Computed values

According to r2SCAN+rVV10, Rb₃K₃SrI₈ (space group R3̄m, rhombohedral) has a K quadrupolar coupling magnitude of 0.519 MHz, a highest K NQR frequency of 0.271 MHz, a Vzz(Sr) of 0.31 ×10²¹ V/m², an asymmetry parameter η of the Sr EFG tensor of 0.00, a Sr quadrupolar coupling magnitude of 2.29 MHz and a highest Sr NQR frequency of 0.382 MHz.
According to r2SCAN+rVV10, K2NbI2Br4 (space group C2/m) has a Nb quadrupolar coupling magnitude of 79.1 MHz, a highest Nb NQR frequency of 13.1 MHz, a Vzz(I) of 24.7 ×10²¹ V/m², an asymmetry parameter η of the I EFG tensor of 0.28, an I quadrupolar coupling magnitude of 411 MHz and a highest I NQR frequency of 122 MHz.
At the DFT-r2SCAN level, Th(SO₄)(OH)₂ (space group Pnma, orthorhombic) shows a H quadrupolar coupling magnitude of 0.289 MHz, a highest H NQR frequency of 0.219 MHz, a Vzz(S) of 0.46 ×10²¹ V/m², an asymmetry parameter η of the S EFG tensor of 0.79, a S quadrupolar coupling magnitude of 0.765 MHz and a highest S NQR frequency of 0.420 MHz.
According to r2SCAN+rVV10, C₉H₂₄Ga₂N₂ (space group P2/c, monoclinic) has a Ga quadrupolar coupling magnitude of 89.0 MHz and a highest Ga NQR frequency of 44.8 MHz.
At the r2SCAN+rVV10 level, CuTaF₆ (space group C2/m, monoclinic) shows a Ta quadrupolar coupling magnitude of 1503 MHz and a highest Ta NQR frequency of 308 MHz.
At the r2SCAN+U level, Cs₂AlPu₃O₁₂ (space group C2/m, monoclinic) shows an Al quadrupolar coupling magnitude of 5.03 MHz and a highest Al NQR frequency of 1.51 MHz.
At the r2SCAN+rVV10 level, NbVS₄ (space group Cmm2, orthorhombic) shows a V quadrupolar coupling magnitude of 6.10 MHz and a highest V NQR frequency of 1.26 MHz.
At the r2SCAN+rVV10 level, RbCuTeSe3 (space group P21/m) shows a Cu quadrupolar coupling magnitude of 12.1 MHz, a highest Cu NQR frequency of 6.27 MHz, a Vzz(Te) of -9.77 ×10²¹ V/m² and an asymmetry parameter η of the Te EFG tensor of 0.74.
According to DFT-r2SCAN, BaCaPd₂Ga₂ (space group P3̄m1, trigonal) has a Ca quadrupolar coupling magnitude of 0.349 MHz, a highest Ca NQR frequency of 0.075 MHz, a Vzz(Pd) of 6.86 ×10²¹ V/m², an asymmetry parameter η of the Pd EFG tensor of 0.00, a Pd quadrupolar coupling magnitude of 110 MHz and a highest Pd NQR frequency of 32.9 MHz.
According to DFT-r2SCAN, Mg₂TiIr₅B₂ (space group P4/mbm, tetragonal) has a Ti quadrupolar coupling magnitude of 13.4 MHz, a highest Ti NQR frequency of 2.87 MHz, a Vzz(B) of 0.21 ×10²¹ V/m², an asymmetry parameter η of the B EFG tensor of 0.69, a B quadrupolar coupling magnitude of 0.209 MHz and a highest B NQR frequency of 0.112 MHz.
According to DFT-r2SCAN, CaAl₂GeO₆ (space group C2/c, monoclinic) has an Al quadrupolar coupling magnitude of 3.46 MHz, a highest Al NQR frequency of 1.01 MHz, a Vzz(Ge) of -6.28 ×10²¹ V/m², an asymmetry parameter η of the Ge EFG tensor of 0.55, a Ge quadrupolar coupling magnitude of 29.8 MHz and a highest Ge NQR frequency of 4.84 MHz.
According to r2SCAN+rVV10, KIn₄Br₅ (space group I4/m, tetragonal) has an In quadrupolar coupling magnitude of 17.6 MHz and a highest In NQR frequency of 2.93 MHz.